Computed values

* Y3RuTl3Ge2 in P-62m: r2SCAN meta-GGA volume of the unit cell 205.4 Å³, number of formula units Z 1
* η-carbide-type Ti4Ni2O: r2SCANh cell volume 1430 Å³, number of formula units Z 16, volume per atom 12.77 Å³
* Sc5InGa2 in I4/mcm: r2SCAN meta-GGA unit cell volume 700.5 Å³, number of atoms in the cell 32
* orthorhombic Pt2CoPdNi12 in Fmm2, no. 42: EAM (force field) cell volume V 731.7 Å³, number of formula units Z 4, volume per atom 11.43 Å³
* TaZrMoS6 in P3m1: r2SCAN+D3(BJ) unit cell volume (9 atoms) 177.4 Å³
* Pt2Si in I4/mmm: r2SCAN meta-GGA unit cell volume 92.86 Å³, number of formula units Z 2
* tetragonal Y2CuO4 in I4/mmm, no. 139: PET-OMat-S (machine-learned potential) volume of the conventional unit cell 175.8 Å³, number of atoms in the cell 14
* Sr2SnO4 in P42/ncm: r2SCAN meta-GGA volume of the unit cell 416.6 Å³, number of atoms in the cell 28, volume per atom 14.88 Å³
* Sr2FeRuO4 in I4/mmm: r2SCAN meta-GGA unit cell volume (Z = 2) 224.2 Å³
* monoclinic Mg3Pt6CoNi2 in C2/m, no. 12: r2SCAN meta-GGA volume of the conventional unit cell (Z = 2) 340.9 Å³
* rhombohedral ScAuTe2 in R-3m, no. 166: HSE06 hybrid DFT conventional cell volume (hexagonal axes, 12 atoms) 395.2 Å³
* chalcopyrite magnesium silicon arsenide: SCAN unit cell volume 372.2 Å³, number of atoms in the cell 16
* cubic AuAgSn in F-43m, no. 216: DFT-LDA unit cell volume (Z = 4) 253.2 Å³
* orthorhombic HfNbV in Imma, no. 74: r2SCAN meta-GGA cell volume V (Z = 4) 219.5 Å³
* Co3Ni2AgIn2 in R3m: r2SCAN meta-GGA unit-cell volume (hexagonal axes) 340.9 Å³, number of atoms in the cell 24
* orthorhombic ordered PtGe0.25Si0.75 in Cmc21, no. 36: GGA-PBE conventional cell volume 505.6 Å³, number of atoms in the cell 32, volume per atom 15.80 Å³
* rhombohedral CB4Cl6O in R3m, no. 160: r2SCAN+D3(BJ) volume of the unit cell (hexagonal axes, 36 atoms) 758.6 Å³, volume per atom 21.07 Å³
* tetragonal rhenium(IV) oxide in I4/m, no. 87: r2SCAN meta-GGA cell volume 272.6 Å³, number of formula units Z 8
* orthorhombic Ti3SnO8 in C222, no. 21: GFN1-xTB (tight binding) unit cell volume 248.6 Å³, number of formula units Z 2, volume per atom 10.36 Å³
* triclinic Ba3La8PtF32 in P1, no. 1: PBE0 unit-cell volume (44 atoms) 648.6 Å³
* Sc2Ge2Se3S2 in P-3m1: DFT-LDA cell volume V (9 atoms) 186.9 Å³
* orthorhombic Ti3PtP2 in Cmcm, no. 63: r2SCAN+rVV10 conventional cell volume (Z = 8) 745.9 Å³, volume per atom 15.54 Å³
* monoclinic sodium strontium orthoborate in P21/c, no. 14: r2SCAN meta-GGA conventional cell volume (Z = 4) 291.4 Å³
* rhombohedral Al3B4N6As in R3m, no. 160: GGA-PBEsol volume of the conventional unit cell (hexagonal axes, Z = 3) 375.2 Å³